Calculated properties

According to optB86b-vdW, ε-MoO3 has a unit cell volume (8 atoms) of 102.1 Å³.
At the r2SCAN+rVV10 level, tetragonal SnIn2ZnSb4 in I-42m shows a unit cell volume (Z = 2) of 525.8 Å³.
According to DFT (r2SCAN), Cs2Pt3CdTl4 in P6/mmm has a unit cell volume (10 atoms) of 394.4 Å³.
At the DFT (r2SCAN) level, hexagonal Ti2AsTe in P-6m2 shows a unit cell volume of 80.40 Å³ and a number of atoms in the cell of 4.
According to HISS, rhombohedral MoCr3Nb2 in R-3m has a unit cell volume (hexagonal axes) of 257.2 Å³ and a number of formula units Z of 3.
At the r2SCAN+rVV10 level, Ni5As4 in Pmn21 shows a unit cell volume (Z = 4) of 488.5 Å³.
According to DFT (r2SCAN), trigonal Hf7RbN8 in P-3m1 has a unit cell volume (Z = 1) of 201.9 Å³ and a volume per atom of 12.62 Å³.
At the r2SCAN+D3(BJ) level, monoclinic UB2O6 in C2 shows a unit cell volume of 228.2 Å³ and a number of atoms in the cell of 18.
At the DFT (r2SCAN) level, B20 FeSi shows a unit cell volume (Z = 4) of 85.12 Å³.
At the r2SCAN+rVV10 level, monoclinic PuHo2Tl3S6 in C2/m shows a unit cell volume (Z = 2) of 621.1 Å³.
According to DFT (r2SCAN), tetragonal GaTlRb2Te4 in I-42m has a unit cell volume (Z = 2) of 585.8 Å³.
At the MACE-MPA-0 (machine-learned potential) level, ZnY2O4 in Fd-3m shows a unit cell volume (56 atoms) of 820.9 Å³.
According to DFT (r2SCAN), tetragonal GaBiCl4 in P-4 has a unit cell volume of 884.4 Å³ and a number of atoms in the cell of 24.
At the DFT (PBEsol) level, tetragonal CuLiS in P-42m shows a unit cell volume (Z = 4) of 166.5 Å³.
At the rev-vdW-DF2 level, ScBN2 in P-62m shows a unit cell volume of 128.7 Å³, a number of atoms in the cell of 12 and a volume per atom of 10.73 Å³.
At the DFT (r2SCAN) level, Na3TmY2S6 in C2/m shows a unit cell volume of 537.6 Å³ and a number of formula units Z of 2.
At the DFT (r2SCAN) level, tetragonal MgAg2AsS4 in I-4 shows a unit cell volume of 370.6 Å³ and a number of atoms in the cell of 16.
According to DFT (LDA), anti-ReO3-type Na3N has a unit cell volume of 98.37 Å³ and a number of formula units Z of 1.
At the r2SCAN+rVV10 level, Pb2MoO5 in I4mm shows a unit cell volume (Z = 2) of 285.8 Å³ and a volume per atom of 17.86 Å³.
At the DFT (LDA) level, Sn2Ge3Pb3 in Pm shows a unit cell volume of 256.0 Å³, a number of formula units Z of 1 and a volume per atom of 32.00 Å³.
According to DFT (PBEsol), monoclinic CdAg2SiSe2Te2 in C2 has a unit cell volume of 440.8 Å³ and a number of atoms in the cell of 16.
At the DFT (LDA) level, ZrGe2C3 in Imm2 shows a unit cell volume (12 atoms) of 154.6 Å³.
According to rev-vdW-DF2, orthorhombic PbSnS2 in Pmn21 has a unit cell volume (Z = 2) of 204.3 Å³.
According to DFT (PBEsol), orthorhombic WGeO4 in Cmmm has a unit cell volume of 123.5 Å³ and a number of atoms in the cell of 12.
According to DFT (r2SCAN), orthorhombic Al3NiRh2Ti2Hf in Amm2 has a unit cell volume (Z = 2) of 273.9 Å³.
At the DFT (r2SCAN) level, BaS in P63/mmc shows a unit cell volume of 396.4 Å³, a number of formula units Z of 6 and a volume per atom of 33.03 Å³.
At the r2SCAN+rVV10 level, monoclinic SiTeS in P21/c shows a unit cell volume (Z = 4) of 349.6 Å³ and a volume per atom of 29.13 Å³.
At the r2SCAN+rVV10 level, CsZn2ScS4 in P-3m1 shows a unit cell volume of 179.8 Å³ and a number of atoms in the cell of 8.
According to SevenNet-0 (machine-learned potential), LaPtSbO6 in P-31m has a unit cell volume (Z = 2) of 260.5 Å³ and a volume per atom of 14.47 Å³.
According to MS1, tetragonal zircon BiVO4 in I41/amd has a unit cell volume (24 atoms) of 349.4 Å³.
At the PET-OMat-S (machine-learned potential) level, tetragonal ZnSn4Te5 in I4/mmm shows a unit cell volume of 625.2 Å³ and a number of formula units Z of 2.
According to r2SCAN+U, NiFe2O4 in C2/m has a unit cell volume (Z = 14) of 1013 Å³.